Simulation summary

At the r²SCAN with spin–orbit coupling level, WFePt4 (P4/mmm) shows an orbital moments (spins along c, Fe) of 0.050 μB.
According to r²SCAN+rVV10, triclinic C15H17ClCuN2O2 (P-1) has an energy above hull of 193 meV/atom, a cohesive energy of 4.81 eV/atom and a density of 1.69 g/cm³.
At the r²SCAN with HSE06 band edges level, an O vacancy in cubic perovskite SrSiO3 (remark: further charges may be stable) shows a zero phonon line (hole capture at charge +1) of 3.33 eV, a relaxation energy (hole capture at charge +1) of 1.45 eV, a mean phonon energy (hole capture at charge +1) of 75 meV, a lower bound on the Huang Rhys factor (hole capture at charge +1) of 19.3, a classical barrier to nonradiative capture (hole capture at charge +1) of 0.61 eV and an emission peak if radiative (hole capture at charge +1) of 1.88 eV.
At the r²SCAN+rVV10 level, melt-quenched amorphous (HfO2)0.609(Al2O3)0.291(La2O3)0.033(SiO2)0.066 (remark: a learned potential made the glass) shows a mean Born charge (Al) of 2.93 e, a mean Born charge (Hf) of 4.74 e, a mean Born charge (La) of 4.21 e, a mean Born charge (O) of -2.19 e and a mean Born charge (Si) of 3.46 e.
At the r²SCAN with HSE06 band edges level, an O vacancy in hexagonal Ca3SbBO3 (P6_3/mmc) shows a transition level above valence band (+2/+1) of 0.42 eV, a transition level below conduction band (+2/+1) of 2.48 eV, a transition level above valence band (+1/0) of 0.77 eV and a transition level below conduction band (+1/0) of 2.13 eV.
According to r²SCAN, tetragonal Ta2Fe5AlB2 (P4/mbm) has a quadrupole coupling size (Al) of 1.49 MHz, a highest NQR line (Al) of 0.446 MHz, a field gradient Vzz (B) of -0.14 ×10²¹ V/m², a field gradient's asymmetry (B) of 0.98, a quadrupole coupling size (B) of 0.136 MHz and a highest NQR line (B) of 0.078 MHz.
According to r²SCAN+rVV10, cubic GaN (100) with a BP (100) overlayer, fit 2 (remark: this method missed its lab check) has a conduction offset (film less substrate) of 1.16 eV.
At the GGA-PBEsol level, monoclinic Pd5Ag (C2/m) shows a volume of 14.9 Å³ per atom.
According to r²SCAN, hexagonal YHPo (P-6m2) has a field gradient Vzz (Y) of 2.23 ×10²¹ V/m², a field gradient's asymmetry (Y) of 0.00, a field gradient Vzz (H) of -0.33 ×10²¹ V/m², a field gradient's asymmetry (H) of 0.00, a quadrupole coupling size (H) of 0.023 MHz and a highest NQR line (H) of 0.017 MHz.
At the GGA-PBEsol level, monoclinic BaSr2CaSe4 (P2/m) (under uniaxial strain of -1% in the [100] direction) shows an energy relative to the unstrained cell of 0.557 meV/atom and a uniaxial stress, positive in tension of -0.591 GPa.
According to r²SCAN with spin–orbit coupling, electron carriers in triclinic BaPd(IO3)4 (P1) has a highest power factor over relaxation time (300 K) of 10 ×10¹⁰ W/(m K² s), a highest power factor over relaxation time (600 K) of 11 ×10¹⁰ W/(m K² s) and a highest power factor over relaxation time (900 K) of 9.5 ×10¹⁰ W/(m K² s).
At the r²SCAN level, monoclinic Li3AgPu2S6 (C2/m) shows a site moments (Ag) of -0.05 μB and a site moments (Pu) of 4.05 μB.
At the r²SCAN level, orthorhombic Y5ScPd6 (Immm) shows a states at the Fermi level of 0.58 per eV per atom.
At the r²SCAN level, trigonal Ca2AgAu6 (P-3m1) shows a unscreened plasma energy of free electrons of 5.04 eV, a least unscreened plasma energy over polarisations of 4.35 eV, a plasmonic quality −ε1/ε2 at 633 nm of 1.2, a sunlight absorbed by an opaque piece of 31 %, a daylight through a 10 nm film of 40 % and a width of hyperbolic range of 0.00 eV.
At the r²SCAN+rVV10 level, Fm-3m LiH(100) on P42/mnm TiO2(100), fit 3 shows a work of separation of 0.906 J/m², a shortest distance across of 1.79 Å and an interface dipole of -1.46 eV.
At the r²SCAN+U+rVV10 level, monoclinic InCrCl6 (C2) shows an electron mass within layers of 23 m_e, an electron density of states mass of 15 m_e, an effective density of conduction states at 300 K of 1.4e+21 per cm³, a distance to the next conduction band of its spin of 0.02 eV, a hole mass of 13 m_e and a hole mass within layers of 14 m_e.
According to r²SCAN, Pr3InO (Pm-3m) has a field gradient Vzz (In) of 0.00 ×10²¹ V/m² and a field gradient Vzz (O) of 0.00 ×10²¹ V/m².
At the r²SCAN level, tetragonal CuGa2AsS2 (I-4m2) (300 K) shows a lattice thermal conductivity within one 100 nm grain (a) of 5.5 W/(m K), a lattice thermal conductivity within one 100 nm grain (b) of 5.5 W/(m K) and a lattice thermal conductivity within one 100 nm grain (c) of 2.5 W/(m K).
According to r²SCAN with spin–orbit coupling, electron carriers in cubic Li3Ag2Ge3 (Pn-3m) (remark: The undoped crystal's own electrons and holes change the coefficient by 10 μV/K or more up to 10²¹ per cm³ at 300 K, up to 10²¹ at 600 K and up to 10²¹ at 900 K, and the second set's often at heavier doping and lower temperature too. Those values hang on the overlap, and on giving electrons and holes the same relaxation time. r2SCAN can close a real gap. HSE06 gives these bands no gap) has a Seebeck coefficient at 600 K (doping 1e+18 per cm³) of -19 μV/K, a Seebeck coefficient at 600 K (doping 1e+19 per cm³) of -19 μV/K, a Seebeck coefficient at 600 K (doping 1e+20 per cm³) of -21 μV/K and a Seebeck coefficient at 600 K (doping 1e+21 per cm³) of -28 μV/K.
At the GGA-PBEsol level, tetragonal PtIr2CuAl4 (P4mm) shows a resistivity at 300 K of 18.1 μΩ cm.
At the r²SCAN level, rhombohedral PrAu3Al7 (R-3c) shows an electron phonon coupling lambda of 0.19, a three lowest branches share of lambda of 10 %, a superconducting temperature without 4f moments of 0.00 K, a superconducting temperature anisotropic without 4f moments of 0.00 K, a Sommerfeld coefficient with phonon enhancement of 5.5 mJ/(K² mol of formula units) and a states of both spins at Fermi level of 0.18 per eV per atom.
According to r²SCAN+rVV10, triclinic C14H10O4N2 (P-1) has a shear modulus of 13.7 GPa, a Young's modulus of 35.2 GPa, a Poisson ratio of 0.29, a density of 1.62 g/cm³, a hydrostatic bulk modulus of 14.5 GPa and a universal anisotropy index of 26.
According to r²SCAN+rVV10, GeH2SI2 (Cmc21) has a field gradient Vzz (Ge) of 8.43 ×10²¹ V/m², a field gradient's asymmetry (Ge) of 0.20, a quadrupole coupling size (Ge) of 40.0 MHz, a highest NQR line (Ge) of 6.64 MHz, a field gradient Vzz (H) of 1.96 ×10²¹ V/m² and a field gradient's asymmetry (H) of 0.10.
According to r²SCAN+rVV10 with HSE06 band edges, Se on Ga's site in Ga2TeSe2 (I41md) (in the growth that favours it most) (remark: further charges may be stable) has a formation energy with Fermi level at valence band top (charge 0) of 2.28 eV, a formation energy with Fermi level at valence band top (charge -1) of 3.23 eV, a formation energy with Fermi level at valence band top (charge -2) of 4.91 eV and a formation energy with Fermi level at valence band top (charge -3) of 6.73 eV.